With DFT-r2SCAN, we obtain for Ta$_{2}$NbAsB$_{2}$ [Amm2, no. 38] a cell volume (Z = 2) of 173.1 Å³.

Calculations on Ba$_{3}$Pt$_{4}$Sb$_{2}$ [P-62m, no. 189] with r2SCAN+rVV10 yield a volume of the conventional unit cell of 251.1 Å³ and a number of formula units Z of 1.

Calculations on wurtzite InP [P63mc] with DFT-PBE yield a conventional cell volume of 105.7 Å³ and a number of formula units Z of 2.

With DFT-r2SCAN, we obtain for CaZnO$_{2}$ [P3m1, no. 156] (remark: doubtful: the cell isn't fully relaxed) a unit cell volume (4 atoms) of 58.69 Å³.

With DFT-HSE06, we obtain for ordered PbSe$_{0.75}$S$_{1.25}$ [Cm, no. 8] a cell volume (24 atoms) of 660.5 Å³ and a volume per atom of 27.52 Å³.

With DFT-PBEsol, we obtain for K2NiCl4 [I4/mmm] (remark: doubtful) a unit cell volume (14 atoms) of 335.7 Å³.

With DFT-r2SCAN, we obtain for ZnHgV$_{2}$O$_{7}$ [C2, no. 5] a unit cell volume (Z = 2) of 291.8 Å³.

With r2SCAN+SOC, we obtain for TiZrBi [I4/mmm, no. 139] a cell volume (Z = 4) of 267.6 Å³.

With DFT-r2SCAN, we obtain for Pb$_{4}$GeTe$_{5}$ [I4, no. 79] a unit cell volume (20 atoms) of 674.1 Å³.

With PBEsol+D3(BJ), we obtain for BaMgO$_{2}$ [P4/nmm, no. 129] a volume of the conventional unit cell (Z = 2) of 117.4 Å³ and a volume per atom of 14.68 Å³.

Calculations on ordered Ta$_{0.5}$Nb$_{0.5}$Ir [P4/mmm, no. 123] with DFT-r2SCAN yield a unit cell volume of 63.36 Å³ and a number of atoms in the cell of 4.

Calculations on Nb$_{3}$AlC$_{2}$ [P6$_{3}$/mmc, no. 194] with DFT-PBE yield a volume of the unit cell of 163.6 Å³ and a number of formula units Z of 2.